DFT results

- BaSrZr2O6 [P4/mmm, No. 123]: PBEsol unit cell volume 143.8 Å³, number of formula units Z 1
- ZnGe2I6 [Fdd2]: r2SCAN+rVV10 unit cell volume 2614 Å³, number of formula units Z 8
- CdSiNSb [P3m1, No. 156]: PBE+D3(BJ) unit cell volume 83.42 Å³, number of atoms in the cell 4, volume per atom 20.85 Å³
- quaternary Heusler MnFeCoGa [F-43m]: r2SCAN unit cell volume 194.1 Å³, number of atoms in the cell 16
- Ca4AlP [P2/c, No. 13]: r2SCAN unit cell volume (Z = 2) 402.1 Å³
- Hf4CN3 [Pm-3m, No. 221]: PBEsol unit cell volume 92.30 Å³, number of formula units Z 1, volume per atom 11.54 Å³
- RuPt2 [Immm, No. 71]: r2SCAN-L unit cell volume 90.06 Å³, number of atoms in the cell 6, volume per atom 15.01 Å³
- InAsTe3 [P21/c]: r2SCAN+rVV10 unit cell volume 670.0 Å³, number of atoms in the cell 20
- BaGeCl4 [P4/nmm, No. 129]: rev-vdW-DF2 unit cell volume (12 atoms) 320.6 Å³
- K6Li4Ba5Mg5H30 [R3m]: r2SCAN unit cell volume (hexagonal axes) 2085 Å³, number of formula units Z 3, volume per atom 13.90 Å³
- Sr2BiNbO6 [P4/mmm, No. 123]: PBEsol unit cell volume (10 atoms) 150.1 Å³, volume per atom 15.01 Å³
- Sr2UMoO6 [P21/c, No. 14]: r2SCAN+U unit cell volume 288.2 Å³, number of formula units Z 2, volume per atom 14.41 Å³
- Sr2YCu2MnO7 [Ima2, No. 46]: r2SCAN+U unit cell volume (52 atoms) 675.5 Å³
- ScAlN2 [R-3m]: PET-MAD-S 1.6 (machine-learned potential) unit cell volume (hexagonal axes) 116.9 Å³, number of formula units Z 3
- ordered In0.75Al0.25As [P3m1, No. 156]: MACE-MPA-0+D3(BJ) (machine-learned potential) unit cell volume 216.8 Å³, number of atoms in the cell 8, volume per atom 27.10 Å³
- ScCuAl4Ge2 [R-3m, No. 166]: r2SCAN unit cell volume (hexagonal axes, Z = 3) 427.8 Å³
- Ta2Zr4CN5 [P3m1, No. 156]: PET-OMat-S (machine-learned potential) unit cell volume 146.8 Å³, number of formula units Z 1
- HgP2 [P21/c, No. 14]: PBE unit cell volume (Z = 8) 576.0 Å³
- SrMgSi2O6 [C2/c, No. 15]: PBE unit cell volume 477.6 Å³, number of atoms in the cell 40
- NaCa2ScS4 [Cmmm, No. 65]: r2SCAN+rVV10 unit cell volume 343.4 Å³, number of formula units Z 2
- Zr3NbO [Pm-3m, No. 221]: r2SCAN unit cell volume (5 atoms) 90.35 Å³
- BaHo2ZnO5 [Pnma]: r2SCAN+D3 unit cell volume (Z = 4) 484.9 Å³, volume per atom 13.47 Å³
- Sm2Bi2Ti3O12 [I4/mmm, No. 139]: r2SCAN unit cell volume 470.1 Å³, number of formula units Z 2
- elpasolite Cs2LiYCl6: PET-OMat-S (machine-learned potential) unit cell volume (40 atoms) 1197 Å³
- TaVS5 [Pm, No. 6]: PBE unit cell volume (7 atoms) 189.2 Å³
- Mg4AuCu [I422]: PBEsol unit cell volume 224.5 Å³, number of atoms in the cell 12, volume per atom 18.71 Å³
- Li2NiAl3 [P-3m1, No. 164]: r2SCAN unit cell volume 77.94 Å³, number of formula units Z 1
- Ga5AlNAs5 [Pm, No. 6]: PBE unit cell volume (12 atoms) 254.1 Å³
- SrAg4 [I4/mmm, No. 139]: r2SCAN+SOC unit cell volume 231.9 Å³, number of formula units Z 2, volume per atom 23.19 Å³
- YScAu [Pnma, No. 62]: r2SCAN unit cell volume 285.2 Å³, number of atoms in the cell 12, volume per atom 23.77 Å³
- chalcopyrite AgGaSe2 [I-42d, No. 122]: r2SCAN unit cell volume 398.0 Å³, number of atoms in the cell 16
- B4PAsSb2 [Amm2, No. 38]: PET-MAD-S 1.6+D3(BJ) (machine-learned potential) unit cell volume 239.8 Å³, number of formula units Z 2, volume per atom 14.99 Å³